{"compound": "rock salt terbium arsenide", "method": "r2SCAN with spin–orbit coupling", "remark": "The undoped crystal's own electrons and holes change the coefficient by 10 μV/K or more up to 10²⁰ per cm³ at 300 K, up to 10²¹ at 600 K and up to 10²¹ at 900 K, and the second set's often at heavier doping and lower temperature too. Those values, of which some even have their sign reversed, hang on the overlap, and on giving electrons and holes the same relaxation time. r2SCAN can close a real gap. In the DFT code and without spin-orbit coupling, HSE06 gives these bands no gap", "electrical conductivity per relaxation time σ/τ of the undoped material at 300 K [×10¹⁸ per Ω m s]": 78, "electrical conductivity per relaxation time σ/τ of the undoped material at 600 K [×10¹⁸ per Ω m s]": 79, "electrical conductivity per relaxation time σ/τ of the undoped material at 900 K [×10¹⁸ per Ω m s]": 82}